LiScCl₄ in P2/m
functional: r²SCAN+D3(BJ)
lowest optical-branch frequency at the BZ center (negative for an imaginary mode): 101.1 cm-1

NiPdAg₂O₄ in P2/m, +2% equibiaxial strain in (001)
functional: r²SCAN
lowest optical-branch frequency at the BZ center (negative for an imaginary mode): 32.64 cm-1